Simulation summary

r²SCAN gives zinc blende iron mononitride a cell volume V of 73.79 Å³ and a number of formula units Z of 4.
PBEsol gives InGa2BSb3P (Cm) a cell volume V (16 atoms) of 398.2 Å³.
r²SCAN predicts that YMnNiP2 (#119) has a cell volume V (10 atoms) of 148.5 Å³.
PBE+U gives Ba5ZrV4O15 (#1) a cell volume V (Z = 1) of 334.5 Å³.
rVV10 gives RbKAl2F8 (Cmmm) a cell volume V of 326.0 Å³ and a number of atoms in the cell of 24.
PBE predicts that HfZrO4 (HZO) (#65) has a cell volume V (12 atoms) of 155.1 Å³.
optB88-vdW gives Na2TiSe3 (Imm2) a cell volume V of 361.8 Å³ and a number of atoms in the cell of 12.
LDA gives CdSnO2 (#99) a cell volume V (Z = 1) of 63.49 Å³ and a volume per atom of 15.87 Å³.
PET-MAD-S 1.6 (machine-learned potential) gives Ba2CuO2Cl (R-3m) a cell volume V (hexagonal axes) of 452.6 Å³ and a number of formula units Z of 3.
r2SCAN+U predicts that Sr2GdCu2TaO8 (#140) has a cell volume V of 697.2 Å³, a number of formula units Z of 4 and a volume per atom of 12.45 Å³.
PET-MAD-S 1.6+D3(BJ) (machine-learned potential) gives P8Se3S (#8) a cell volume V of 492.3 Å³ and a number of atoms in the cell of 24.
r2SCAN+D3(BJ) gives SiS2-type beryllium bromide a cell volume V (12 atoms) of 316.8 Å³.
rVV10 gives Cu2SnBr6 (#148) a cell volume V (hexagonal axes) of 751.2 Å³ and a number of formula units Z of 3.
PBE+D3(BJ) gives Re4S5Se3 (Pm) a cell volume V of 217.8 Å³ and a number of atoms in the cell of 12.
SevenNet-0 (machine-learned potential) predicts that CaLaAlO4 (#107) has a cell volume V of 172.4 Å³ and a number of atoms in the cell of 14.
PET-OMAD-S (machine-learned potential) predicts that Y4Cu2LiAgC2 (I4/mmm) has a cell volume V (Z = 2) of 368.4 Å³.
PBE+D3(BJ) gives InB3N2P2 (#25) a cell volume V of 114.8 Å³ and a number of formula units Z of 1.
HSE06 gives BaSrCaLaTe4 (#10) a cell volume V of 290.0 Å³ and a number of atoms in the cell of 8.
B3PW91 gives cristobalite-like GeSe2 (I-42d) a cell volume V of 349.2 Å³ and a number of formula units Z of 4.
r2SCAN+U gives Mg30NiMnO32 (P4/mmm) a cell volume V (Z = 1) of 597.8 Å³ and a volume per atom of 9.340 Å³.
PBEsol gives V2MoRu (#225) a cell volume V of 216.2 Å³ and a number of formula units Z of 4.
sX-LDA predicts that LiLaS2 (R-3m) has a cell volume V (hexagonal axes) of 263.7 Å³, a number of formula units Z of 3 and a volume per atom of 21.97 Å³.
HSE06 gives TaMoCo4 (#216) (remark: doubtful: a missing or small moment may come from starting with too little spin, or none) a cell volume V (Z = 4) of 285.9 Å³ and a volume per atom of 11.91 Å³.
PET-OMat-S (machine-learned potential) predicts that CdHgS2 (P-4m2) has a cell volume V (4 atoms) of 106.2 Å³.
PBE+D3(BJ) gives Al4TeSeS2 (#156) a cell volume V of 194.3 Å³, a number of atoms in the cell of 8 and a volume per atom of 24.28 Å³.
PET-OMAD-S (machine-learned potential) predicts that Lu3Pt3In2Sn (#38) has a cell volume V of 365.9 Å³, a number of atoms in the cell of 18 and a volume per atom of 20.33 Å³.
PBE+D3(BJ) predicts that In3GaTe2Se2 (Cm) has a cell volume V of 496.6 Å³, a number of formula units Z of 2 and a volume per atom of 31.04 Å³.
r2SCAN+rVV10 predicts that (H3O)4HfIrF12 (#2) has a cell volume V of 291.9 Å³, a number of formula units Z of 1 and a volume per atom of 9.730 Å³.
r²SCAN predicts that Ti3MoIr4 (#166) has a cell volume V (hexagonal axes) of 361.6 Å³, a number of atoms in the cell of 24 and a volume per atom of 15.07 Å³.
SCAN predicts that MgCdS2 (#123) has a cell volume V of 76.18 Å³ and a number of formula units Z of 1.
PBEsol gives Cu5Hg (#65) a cell volume V of 153.5 Å³ and a number of atoms in the cell of 12.
PBE predicts that Li8TaO6 (#148) has a cell volume V (hexagonal axes) of 398.5 Å³, a number of atoms in the cell of 45 and a volume per atom of 8.855 Å³.